| compound | space group | system | method | remark | result |
|---|---|---|---|---|---|
| ordered Sb2Se1.5S1.5 | P21/m, no. 11 | vacant Se site, lattice site 2e (0.82, 0.25, 0.71), growth environment where the defect forms most readily | r2SCAN+rVV10 with HSE06 band edges | further charges may be stable | energy of formation for net charge +2 with the electron chemical potential at the VBM -0.87 eV; energy of formation for net charge +1 with the electron chemical potential at the VBM 0.44 eV; energy of formation for net charge 0 with the electron chemical potential at the VBM 1.18 eV |
| RbCdCl3 | Pnma | Li on Cd's site, in the growth that favours it most | r2SCAN+rVV10 with HSE06 band edges | - | energy of formation for net charge +1 with the electron chemical potential at the VBM 1.26 eV; energy of formation for net charge 0 with the electron chemical potential at the VBM 1.85 eV; energy of formation for net charge -1 with the electron chemical potential at the VBM 2.88 eV |
| Be2TeSe | I-42d | Se vacancy, in the growth that favours it most | r2SCAN with HSE06 band edges | - | energy of formation for net charge +2 with the electron chemical potential at the VBM 0.54 eV; energy of formation for net charge +1 with the electron chemical potential at the VBM 1.89 eV; energy of formation for net charge 0 with the electron chemical potential at the VBM 3.33 eV; energy of formation for net charge -1 with the electron chemical potential at the VBM 6.02 eV; energy of formation for net charge -2 with the electron chemical potential at the VBM 8.42 eV; energy of formation for net charge -3 with the electron chemical potential at the VBM 11.87 eV |
| wurtzite InSb | P63mc | Sn on Sb's site, in the growth that favours it most | r2SCAN+rVV10 with HSE06 band edges | - | energy of formation for net charge 0 with the electron chemical potential at the VBM 0.55 eV; energy of formation for net charge -1 with the electron chemical potential at the VBM 0.57 eV |